DFT results

Compound  Space group  System  Method  Result
triclinic CuC3NH4I  P-1  silicon on the nitrogen site, at the chemical potentials of the host's decomposition phases  r2SCAN+rVV10 with HSE06 band edges  formation energy with Fermi level in mid gap 3.16 eV
film of Al(100) on ZnSe2(100)  -  -  r2SCAN+rVV10  shortest distance across 2.43 Å; interface dipole -0.881 eV